DFT results

monoclinic Lu$_2$WO$_6$ [P2/c]
functional: r2SCAN+rVV10
total magnetic moment: 0.00 μB per formula unit

Li2Co(SO4)2 [P21/c]
functional: r2SCAN+U
net moment per formula unit: 0.00 μB

monoclinic Ga$_8$Al$_7$Ge$_2$SiAs$_{14}$ [Cm]
functional: r²SCAN
magnetic moment: 0.00 μB/formula unit

sulvanite-type Cu3TaS4 [P-43m]
functional: HSE06
magnetic moment: 0.00 μB/formula unit

Sr2ZnWO6 [I4/m]
functional: r2SCANh
total magnetic moment: 0.00 μB/formula unit

MnAgF₆ [I4/mmm, #139]
functional: r2SCAN+U
magnetic moment: 0.00 μB per formula unit

Cs2Mn4F13 [P1]
functional: PBE
total spin moment per formula unit: 17.00 μB

tetragonal TaW$_2$Ni [P4/nmm]
functional: PBE
net magnetic moment: 0.00 μB per formula unit

monoclinic Sr$_3$Ti$_2$MoO$_9$ [C2/m]
functional: r2SCAN+U
magnetic moment per formula unit: 0.00 μB

MoPO5 [P4/n]
functional: PBE
net magnetic moment per formula unit: 1.00 μB

CoOs2F12 [P-1]
functional: r2SCAN+U+rVV10
net magnetic moment per formula unit: 0.00 μB

KCa2Mg2As3 [R-3m]
functional: r2SCAN+rVV10
magnetic moment: 0.00 μB per formula unit

In3N [P-4m2]
functional: r²SCAN
magnetic moment: 0.00 μB per formula unit

cubic Ba$_4$Bi$_3$ [I$\bar{4}$3d]
functional: r2SCAN+rVV10
magnetic moment: 0.00 μB/formula unit

tetragonal Re$_2$AlSi [P4/mmm]
functional: r²SCAN
net moment: 0.00 μB per formula unit

CaRu(PO4)2 [C2/m]
functional: r²SCAN
net moment per formula unit: 0.00 μB